Compound; Symmetry; Functional; Total spin mag. moment incl. SO coupling [μB per formula unit]
HfNi15Zn4; P4/mmm, tetragonal; DFT-r2SCAN; 5.59
Ti2TaSb; P4/mmm, tetragonal; DFT-r2SCAN; 0.27
Y5Pt2Ag; I4/mcm, tetragonal; DFT-r2SCAN; 0.48
FeTa4Se4; Pbam, orthorhombic; r²SCAN+rVV10; 0.72
Sc5Si2Bi; I4/mcm, tetragonal; DFT-r2SCAN; 2.11
Ra2Cd(PO4)(P2O7); Imm2, orthorhombic; DFT-r2SCAN; 1.00
Sr2Ca6IrPd; Fm-3m, cubic; DFT-r2SCAN; 1.37
Sc4RhBi; P2_1/m, monoclinic; DFT-r2SCAN; 1.81
La5Sn3O; I4/mcm, tetragonal; DFT-r2SCAN; 0.79
Sr12Sn4N3; P4/mmm, tetragonal; DFT-r2SCAN; 0.96
Ti4Ir7Sn6; Im-3m; DFT-r2SCAN; 0.97
Y12Ni6Pb; Im-3, cubic; DFT-r2SCAN; 1.82
La4Ag3Sn; I4/mmm, tetragonal; DFT-r2SCAN; 0.84
Sc8Ga2Sn; C2/m, monoclinic; DFT-r2SCAN; 3.39
Ba5Au2In; I4/mcm, tetragonal; DFT-r2SCAN; 0.42
CsYbGaS3; Cmcm, orthorhombic; r²SCAN+rVV10; 0.11
Ti4Mn3Ir; Pmmm, orthorhombic; DFT-r2SCAN; 1.51
TaNi12Ga3; P4/mmm, tetragonal; DFT-r2SCAN; 1.73
Hf2Ni9Zn; P4/mmm, tetragonal; DFT-r2SCAN; 1.24
Sr3PaO6; R-3; DFT-r2SCAN; 0.85
La5In2Te2; Cmce, orthorhombic; r²SCAN+rVV10; 2.75
Rb6NbI12; R-3, rhombohedral; r²SCAN+rVV10; 0.70
Cs2Pu3O6; C2/m, monoclinic; r²SCAN+U; 13.56
Ti11Ir4Zn9; Cmmm, orthorhombic; DFT-r2SCAN; 2.88